Hf$_2$MoPd (#225) by DFT (r2SCAN) => shear modulus G 77 GPa, modulus of elasticity 201 GPa
NbCl5 (P63/mmc) by DFT (LDA) => harmonic mean of the directional hole effective masses 0.986 m₀
CoFeSnTa (#216) by DFT (r2SCAN) => ratio of absorption cross-section to particle volume for a small sphere suspended in water at wavelengths of 400 to 700 nm 6.9 μm²/μm³, ratio of absorption cross-section to particle volume for a small sphere suspended in water at wavelengths of 700 to 1350 nm 1.9 μm²/μm³
AlCo$_2$Er$_2$ (#71) by DFT (r2SCAN) => bulk modulus K 91 GPa
MgAg2Ga2 (C2/m) by DFT (r2SCAN) => unscreened intraband plasma energy 7.38 eV, smallest eigenvalue of the unscreened plasma frequency tensor 6.36 eV, lowest plasmon frequency 10.93 eV, plasmonic FOM (−Re ε/Im ε) at 633 nm 0.90, percentage of solar radiation absorbed by an opaque slab 21 %, daylight transmission at 10 nm thickness 18 %
Mg2LaCu (F-43m) by MACE-MPA-0 (machine-learned potential) => softest optical mode frequency at q = 0 (negative if unstable) 66.08 cm-1
PdSb$_3$Sc$_2$ (#115), biaxially strained by +0.75% in the (001) plane by SCAN => density of states within about 0.2 eV of the Fermi energy 0.627 states/eV per atom
Br$_7$Cs$_2$Mn$_2$Rb (#139) by hybrid DFT (HSE06) => calculated E$_{gap}$ 4.4 eV
As$_2$IrTh$_2$ (#194) by DFT (r2SCAN) => unscreened intraband plasma energy 2.62 eV, smallest eigenvalue of the unscreened plasma frequency tensor 2.49 eV, lowest plasmon frequency 15.69 eV, percentage of solar radiation absorbed by an opaque slab 56 %, daylight transmission at 10 nm thickness 40 %, bandwidth of hyperbolic dispersion 0.00 eV
CaHfLi$_2$Mg$_2$N$_4$ (#164) by HISS => calculated electronic band gap at the HISS level 2.45 eV, calculated smallest vertical gap relative to the band gap E$_g$, both from HISS 0.63 eV
LuCrO3 (Pnma), at 300 K by r²SCAN+U => κ$_L$ along a in a single 100 nm grain 4.8 W/m-K, grain-interior phonon thermal conductivity parallel to b at 100 nm grain size 4.3 W/m-K, κ$_L$ along c in a single 100 nm grain 4.6 W/m-K
Al$_8$Cu$_3$Ru (#221), neutral Ru-on-Al antisite (Ru$_\text{Al}$), 24-atom supercell, referenced to the pure elements by DFT-PBEsol => E$_f$ 1.1 eV
FeLi$_2$O$_4$Sn (#15) by r²SCAN+U shifted to the HSE06 gap => refractive index at 21° from [001] at a wavelength of 589 nm 1.95, RI at 589 nm (vibration direction 64° from a) 1.98, n$_b$(589 nm) 1.99
GaSe (C2/m), P on Se's site, site 4i at 0.34 0 0.32 by r²SCAN+rVV10 with HSE06 band edges => emission linewidth at 300 K for electron capture by the 0 charge state 0.33 eV
chalcopyrite MgP$_2$Si by hybrid DFT (HSE06) => calculated lowest direct bandgap 2.00 eV [expt.: band gap = 2.03 eV (chalcopyrite)]
CoGeNiTi (#119) by DFT (r2SCAN) => real part of the dielectric constant at a wavelength of 633 nm 13, imaginary part of the dielectric function at 633 nm 22
AsCa$_2$Cl$_3$Yb (#123) by hybrid DFT (HSE06) => calculated lowest direct bandgap 1.80 eV, calculated E$_g$^SOC 1.39 eV, calculated direct band gap with SOC 1.39 eV
ScZrCo2 (P4/mmm) by DFT (r2SCAN) => ratio of absorption cross-section to particle volume for a small sphere suspended in water at wavelengths of 400 to 700 nm 10 μm²/μm³, ratio of absorption cross-section to particle volume for a small sphere suspended in water at wavelengths of 700 to 1350 nm 7.5 μm²/μm³
Ca$_2$MnN$_3$ (#64) by DFT (r2SCAN) => ΔE$_{hull}$ 0.0 meV/atom, cohesive energy of the solid 4.61 eV/atom, density 3.63 g/cm3
Al$_3$Ni$_2$PdY$_3$ (#189) by DFT (r2SCAN) => wavelength of the reflectance dip 720 nm, reflectance at the dip 47 %
CrLi$_3$Mn$_2$O$_6$ (#12) by hybrid DFT (HSE06) => calculated lowest direct bandgap 2.33 eV
GaIr$_2$Ti (#139), under uniaxial strain of -3% in the [001] direction by PBEsol+DMFT => largest long-lived d-shell local moment in the paramagnetic state 0.000 μ_B, max. instantaneous d moment 1.500 μ_B, mass enhancement factor 1.042
ordered Zr$_{0.5}$Ti$_{0.5}$Cr$_2$ (#164) by PBEsol+DMFT at 600 K with a fixed double counting => magnetic-ion character at the poorer band edge in DMFT, set to 0 if gapless or if a wide band determines the gap 0.00 %
SrPbS2 (R-3m) by DFT (r2SCAN) => formation energy from the elements -1.6 eV/atom
C24H24O2S6 (P-1) by r²SCAN+rVV10 => Pugh's ratio B/G 2.57, longitudinal sound velocity 3.47 km s⁻¹, transverse sound velocity 1.76 km s⁻¹, Debye sound velocity v$_D$ 1.97 km s⁻¹, Θ$_D$ 268 K, theoretical minimum κ$_L$ 0.81 W/m-K
vacancy-ordered double perovskite Rb2SeBr6 (Fm-3m), -2.4% uniaxial strain along [111] by SevenNet-l3i5 (machine-learned potential) => strain energy per atom 0.926 meV/atom, tension-positive uniaxial stress -0.350 GPa
zinc-blende CdTe (F-43m), Na on Cd's site next to a vacancy of Te by hybrid DFT (HSE06) => total spin moment for q = +1 0 μ_B, total spin moment for q = -1 0 μ_B
N$_2$OZr$_2$ (#139) by DFT (r2SCAN) => root-mean-square displacement of Zr along one axis at 0 K 0.033 Å, root-mean-square displacement of O along one axis at 0 K 0.072 Å, root-mean-square displacement of N along one axis at 0 K 0.053 Å
Br$_8$Ge$_3$K$_2$ (#12) by r²SCAN + spin-orbit coupling => spin splitting ΔE$_{VB}$ 0.00 meV, valence-band linear Rashba/Dresselhaus spin-splitting coefficient 0.00 eV Å, energy separation of the spin-split conduction bands 0.00 meV, spin-splitting parameter α of the conduction band 0.00 eV Å
As$_2$Sb$_4$Se$_3$ (#12), As vacancy (V$_\text{As}$) by r²SCAN+rVV10 with HSE06 band edges (remark: further charges may be stable) => ε(+/0) − E$_v$ 0.07 eV, E$_c$ − ε(+/0) 0.00 eV
HfIn$_3$Nb$_2$Ti$_6$ (#65), biaxially strained by +1.2% in the (001) plane by r²SCAN+rVV10+SOC => density of states within about 0.4 eV of the Fermi energy 1.096 states/eV per atom, strain energy per atom 2.327 meV/atom, average of the two in-plane principal stresses (tension taken as positive) 1.714 GPa
Au$_{14}$GaZn (#65) by DFT (r2SCAN) => ε″ (interband, 3 eV) 8.6, ε″ (interband, 5 eV) 4.7